Calculated properties

## NaIrO3 (Cmcm), wavelength: 633, thickness: 10
PBEsol, for the best-conducting or the mean polarisation results
lowest plasmon energy (best-conducting or mean polarization): 1.75 eV

## SrRh4Ge6 (P-6m2), wavelength: 633, thickness: 10
PBEsol, for the best-conducting or the mean polarisation results
lowest plasmon energy (best-conducting or mean polarization): 17.45 eV

## ZrMoTc₂ (Fm3̄m), wavelength: 633, thickness: 10
PBEsol, for the best-conducting or the mean polarisation results
lowest plasmon energy (best-conducting or mean polarization): 10.68 eV

## Th₄Be₃C₅ (Pmm2)
r2SCAN, for the best-conducting or the mean polarisation results
lowest plasmon energy (best-conducting or mean polarization): 15.91 eV

## Na₃Li₂Bi₄ (I4/mmm), wavelength: 633, thickness: 10
PBE, for the best-conducting or the mean polarisation results
lowest plasmon energy (best-conducting or mean polarization): 4.75 eV

## CaInGa (P63mc)
r2SCAN, for the best-conducting or the mean polarisation results
lowest plasmon energy (best-conducting or mean polarization): 12.29 eV

## ScCo2Si2 (I4/mmm)
r2SCAN, for the best-conducting or the mean polarisation results
remark: above a zero of ε1 at 1.97 eV that is too damped to count
lowest plasmon energy (best-conducting or mean polarization): 19.14 eV

## SrCa₂Pd (Cmcm), wavelength: 532, thickness: 10
PBEsol, for the best-conducting or the mean polarisation results
lowest plasmon energy (best-conducting or mean polarization): 5.71 eV

## Nb6PdPt (Pm-3)
r2SCAN+rVV10, for the best-conducting or the mean polarisation results
lowest plasmon energy (best-conducting or mean polarization): 14.10 eV

## Sr₂Mg₃Al (P6₃/mmc)
r2SCAN, for the best-conducting or the mean polarisation results
lowest plasmon energy (best-conducting or mean polarization): 10.18 eV

## SrPt (P6₃/mmc)
r2SCAN, for the best-conducting or the mean polarisation results
lowest plasmon energy (best-conducting or mean polarization): 8.03 eV

## Nb2Se (P4/nmm)
r2SCAN+rVV10, for the best-conducting or the mean polarisation results
lowest plasmon energy (best-conducting or mean polarization): 21.50 eV

## SrGa₄ (I4/mmm)
r2SCAN, for the best-conducting or the mean polarisation results
lowest plasmon energy (best-conducting or mean polarization): 13.23 eV

## RaAc2Te3S3 (C2/m)
r2SCAN+rVV10, for the best-conducting or the mean polarisation results
lowest plasmon energy (best-conducting or mean polarization): 2.63 eV

## YNbCo₂Ge₂Si₂ (Immm), wavelength: 633, thickness: 10
r2SCAN, for the best-conducting or the mean polarisation results
lowest plasmon energy (best-conducting or mean polarization): 18.73 eV

## shandite-type Ni₃Sn₂S₂
r2SCAN+rVV10, for the best-conducting or the mean polarisation results
remark: above a zero of ε1 at 2.63 eV that is too damped to count
lowest plasmon energy (best-conducting or mean polarization): 18.60 eV

## titanium(III) oxyfluoride (Pmmn)
r2SCAN, for the best-conducting or the mean polarisation results
lowest plasmon energy (best-conducting or mean polarization): 2.71 eV

## YZnSi (P6₃/mmc)
r2SCAN+rVV10, for the best-conducting or the mean polarisation results
lowest plasmon energy (best-conducting or mean polarization): 15.01 eV

## Ta₃Ga₂ (P4/mbm)
r2SCAN+rVV10, for the best-conducting or the mean polarisation results
lowest plasmon energy (best-conducting or mean polarization): 20.06 eV

## YBiTe₈ (P4mm)
r2SCAN, for the best-conducting or the mean polarisation results
lowest plasmon energy (best-conducting or mean polarization): 17.09 eV

## Sr₃CaPt (Pm3̄m)
r2SCAN, for the best-conducting or the mean polarisation results
remark: above a zero of ε1 at 0.73 eV that is too damped to count
lowest plasmon energy (best-conducting or mean polarization): 5.48 eV

## CaTaN₂ (P6₃/mmc)
r2SCAN, for the best-conducting or the mean polarisation results
lowest plasmon energy (best-conducting or mean polarization): 1.95 eV

## ThTe₄ (P4/nmm)
r2SCAN, for the best-conducting or the mean polarisation results
lowest plasmon energy (best-conducting or mean polarization): 16.57 eV

## NaLi₅Sn₂ (R3m)
r2SCAN, for the best-conducting or the mean polarisation results
remark: above a zero of ε1 at 1.11 eV that is too damped to count
lowest plasmon energy (best-conducting or mean polarization): 11.72 eV